crystal  space group  theory  remark  result
ZrH₃  Pm3̄n, #223  DFT (r2SCAN)  -  cell volume V (Z = 2) 57.12 Å³
ZnPtF₄  I4̄, #82  DFT (LDA)  doubtful: it relaxed to a cell whose proportions differ from the given one's by over 8%  volume of the conventional unit cell (12 atoms) 146.1 Å³
ZrHf₂S₄Se₂  P3m1, #156  MACE-MPA-0+D3(BJ) (machine-learned potential)  -  cell volume (9 atoms) 202.5 Å³; volume per atom 22.50 Å³
emplectite (BiCuS₂)  -  DFT-PBEsol  -  cell volume (Z = 4) 339.1 Å³
ZnAuMgBa  R3m, #160  PET-OMat-S (machine-learned potential)  -  unit cell volume (hexagonal axes) 335.4 Å³; number of formula units Z 3
FeK₂Cl₄  P2₁, #4  r2SCAN+U+rVV10  -  unit cell volume 395.1 Å³; number of atoms in the cell 14; volume per atom 28.22 Å³
Ga5As4Sb  R-3m  DFT-PBEsol  -  unit cell volume (hexagonal axes) 587.5 Å³; number of formula units Z 3
SnMgBaRb₃  P4/nmm, #129  DFT (r2SCAN)  -  cell volume (Z = 2) 747.6 Å³
C₁₇H₁₃NO₃  P1̄, #2  r2SCAN+rVV10  -  volume of the unit cell 637.8 Å³; number of formula units Z 2
CrAgF₃  C2/c, #15  r2SCAN+U  -  volume of the conventional unit cell (Z = 4) 270.0 Å³
NdB₄  P4/mbm, #127  vdW-DF3-opt2  -  unit cell volume (Z = 4) 213.2 Å³
beta2-ThNa₂F₆  -  PET-MAD-S 1.6+D3(BJ) (machine-learned potential)  -  cell volume 114.9 Å³; number of atoms in the cell 9; volume per atom 12.76 Å³
delta′-Ti₂N  -  revTPSS  -  unit cell volume (Z = 4) 150.3 Å³
Cu₄Y₂Sb₅  I4/mmm, #139  r2SCAN+rVV10  -  unit cell volume (Z = 2) 467.7 Å³
PbCdKCsO₄  P2/m, #10  MACE-MPA-0 (machine-learned potential)  -  unit cell volume 141.8 Å³; number of atoms in the cell 8; volume per atom 17.72 Å³
half-Heusler CuMgSb  F4̄3m, #216  DFT (r2SCAN)  -  cell volume V (Z = 4) 236.8 Å³